First-principles data

Formula  Space group  System  Functional  Remark  Result
SnZrTe4  Cmc2_1, #36  -  Boltzmann equation in r2SCAN+rVV10  -  coherence fraction κC/(κP + κC) at 300 K from r2SCAN BTE calculations 1.91 %; lattice contribution to the thermal conductivity along the least conducting axis at 300 K, calculated by solving the BTE with the r²SCAN functional 0.83 W/m·K; mean fractional phonon linewidth at T = 300 K from r²SCAN Boltzmann transport calculations 1.70 %; mean phonon thermal conductivity κph at 300 K calculated using r2SCAN with van der Waals corrections 2.93 W/m·K
CaGa2Se4 (calcium selenogallate)  I422, #97  gadolinium-for-calcium substitution  r2SCAN+rVV10 with HSE06 band edges  further charges may be stable; 4f levels left out  charge-state transition level (+/-) referenced to the VBM 2.54 eV; charge-state transition level (+/-) under the CBM 0.09 eV